Mg7Ti9N16 in P-42m
functional: r²SCAN
shear modulus of elasticity: 180 GPa
elastic modulus (E): 426 GPa

HgZn2S3 in Fdd2, S(i) center, at the defect's most favorable μ limit
functional: r²SCAN with HSE06 band edges
E_f(q = +2, EF = E_VBM): 0.87 eV
E_f(q = +1, EF = E_VBM): 1.12 eV
E_f(q = 0, EF = E_VBM): 1.71 eV
E_f(q = -2, EF = E_VBM): 6.87 eV

BaCu2CrS4 in I222
functional: r²SCAN
Ba 5p orbital occupancy per atom: 6.0
mean energy of the filled barium 5p states measured from the valence band edge: -13.06 eV
Cu 3d orbital occupancy per atom: 9.7
mean energy of the filled copper 3d states measured from the valence band edge: -2.25 eV
Cr 3d orbital occupancy per atom: 4.7
mean energy of the filled chromium 3d states measured from the valence band edge: -3.03 eV

Ru2Co2Ag in I4mm, same cell size and shape as Ru2Co2Cu
functional: PET-OMat-S (machine-learned potential)
elastic tensor component C44: 170.7 GPa
Poisson's ratio (Voigt–Reuss–Hill average): 0.320
longitudinal sound speed in the polycrystalline material: 6.386 km s⁻¹
polycrystalline shear wave velocity: 3.285 km s⁻¹
Debye temperature from elastic constants: 475.9 K

Ca2Ag3Ge in Fmmm
functional: r²SCAN
position of the reflectivity dip: 520 nm
R at the reflectance dip: 55 %

CaLaRu6B4 in Pmmm
functional: r²SCAN
maximum ρλ over the transport axes: 23.9 ×10⁻¹⁶ Ω m²

ScGaAl2O6 in P-3m1, +3% uniaxial strain along [0001], other dimensions held
functional: GLLB-SC
calculated lowest direct band-gap energy E_dir: 5.660 eV

C8H3ClN3OS4 in Pna21
functional: r²SCAN+rVV10
plasma energy ħω_p: 0.43 eV
Fermi-surface rms average of vF: 0.86 ×10⁵ m/s
ρλ: 261 ×10⁻¹⁶ Ω m²
minimum plasma frequency: 0.33 eV
maximum Drude plasma frequency: 0.47 eV
figure of merit ρλ along the optimal transport axis: 191 ×10⁻¹⁶ Ω m²

K2Se2 in P-62m
functional: HSE06 + SOC
intrinsic a-axis conductivity per unit relaxation time (σa/τ) at T = 900 K: 0.00013 ×10¹⁸ per Ω m s
ratio of c-axis electrical conductivity to relaxation time at 900 K without doping: 0.0028 ×10¹⁸ per Ω m s

Fe2CoPt6 in Fmmm
functional: r²SCAN
unsigned on-site spin magnetic moment (Fe, w/ SOC): 3.42 Bohr magnetons
unsigned on-site spin magnetic moment (Co, w/ SOC): 2.18 Bohr magnetons
unsigned on-site spin magnetic moment (Pt, w/ SOC): 0.37 Bohr magnetons
net spin magnetisation including spin-orbit coupling: 10.89 μB per formula unit

Cs2Al2Sb2O7 in P-3m1
functional: r²SCAN
distance to the convex hull: 0.0 meV per atom
cohesion energy: 4.90 eV/atom
mass density: 4.41 g/cm3
formation enthalpy with spin-orbit coupling: -2.320 eV/atom

Ti4InGaC2 in P-6m2
functional: r²SCAN
formation energy from the elements: -0.82 eV/atom

Na2OsO5(O2) in P21
functional: r²SCAN
net spin magnetisation including spin-orbit coupling: 2.00 μB per formula unit

Ba2RhCu2 in R-3m
functional: r²SCAN+rVV10
remark: elastically unstable
mass density: 5.59 g/cm3

Mn2Ni3Ir3 in Pmmm
functional: r²SCAN
density of states at the Fermi energy: 0.86 per eV per atom

TiMn2Al5 in I4/mmm
functional: r²SCAN
interband contribution to ε2 at 0.5 eV: 48
interband contribution to ε2 at 0.75 eV: 31
interband contribution to ε2 at 1 eV: 35
interband contribution to ε2 at 1.25 eV: 35
interband contribution to ε2 at 1.5 eV: 28
interband contribution to ε2 at 2 eV: 25

Ti2MoRh in P4/mmm
functional: r²SCAN
V/N: 15.2 A^3/atom

VWO4 in I41md
functional: r²SCAN+U
remark: In frozen waves, with the same functional and other k-points, the mode nearest to the one at 103i cm⁻¹ lies at 85i, so that frequency is doubtful
per cent change in a-axis length for a unit-cell volume change of 1 per cent: 0.38
percent change in lattice parameter c per 1% change in volume: 0.24

Cs2SrZn2SeS3 in Cm
functional: PBEsol
formation energy from the elements: -1.27 eV/atom

ZnGa2Te3S in P1
functional: r²SCAN+rVV10 and r²SCAN
remark: signs depend on the cell's orientation
piezoelectric tensor component e31: -0.01 C/m2
piezoelectric tensor component e32: 0.02 C/m2
piezoelectric tensor component e33: -0.06 C/m2
piezoelectric tensor component e34: 0.03 C/m2
piezoelectric tensor component e35: 0.01 C/m2
piezoelectric tensor component e36: -0.06 C/m2

Nb2Mo4Al3C3 in C2/c
functional: r²SCAN
formation energy from the elements: -0.33 eV/atom

A15 V3Pt in Pm-3n
functional: r²SCAN
Poisson's ratio (Voigt–Reuss–Hill average): 0.298
longitudinal sound speed in the polycrystalline material: 6.021 km s⁻¹
polycrystalline shear wave velocity: 3.229 km s⁻¹
Debye temperature from elastic constants: 448.9 K

Te4O9 in R-3, V(Te) center, at (0.02, 0.28, 0.58), Wyckoff 18f
functional: HSE06
remark: further charges may be stable
(+2/+3) CTL above the VBM: 0.32 eV
(+2/+3) CTL below the CBM: 3.26 eV
(+1/+2) CTL above the VBM: 1.09 eV
(+1/+2) CTL below the CBM: 2.48 eV
(0/+1) CTL above the VBM: 1.23 eV
(0/+1) CTL below the CBM: 2.34 eV

Na2Ca3PuO6 in C2/m
functional: r²SCAN
splitting between the top valence band and the next same-spin band: 0.11 eV